Calculated properties

## SnGeTe₂ (Pm, #6)
Meep, on r2SCAN+rVV10 with the gap of HSE06 results
extinction ratio of the wire grid at 193 nm: 11.4 dB
wire-grid polarizer transmittance at 193 nm: 27 %

## intermetallic LiZrIn₆ (P4/mmm, #123)
Meep, on r2SCAN results
extinction ratio of the wire grid at 193 nm: 5.0 dB
wire-grid polarizer transmittance at 193 nm: 27 %

## orthorhombic CrVO₄ (Cmcm, #63), gap: HSE06, wavelength: 193, period: 100, width: 30, height: 240
Meep, on r2SCAN+U with the gap of HSE06 results
extinction ratio of the wire grid at 193 nm: 54.1 dB
wire-grid polarizer transmittance at 193 nm: 10 %

## CoRuN2 (I-42d)
Meep, on r2SCAN results
extinction ratio of the wire grid at 193 nm: 13.6 dB
wire-grid polarizer transmittance at 193 nm: 25 %

## intermetallic V₇Co₆ (R-3m, #166)
Meep, on r2SCAN results
extinction ratio of the wire grid at 193 nm: 11.9 dB
wire-grid polarizer transmittance at 193 nm: 31 %

## Rb₂In₂TeS₃ (C2/c, #15)
Meep, on r2SCAN+rVV10 with the gap of HSE06 results
extinction ratio of the wire grid at 193 nm: 35.4 dB
wire-grid polarizer transmittance at 193 nm: 26 %

## cesium tin hydride Cs₂SnH₆ (Fm-3m, #225)
Meep, on r2SCAN with the gap of HSE06 results
extinction ratio of the wire grid at 193 nm: 26.7 dB
wire-grid polarizer transmittance at 193 nm: 31 %